First-principles data

Compound	Space group	Functional	Volume of the unit cell (hexagonal axes) [Å³]	Number of atoms in the cell	Volume per atom [Å³]
BiScF6	R-3	r2SCAN meta-GGA	421.7	24	17.57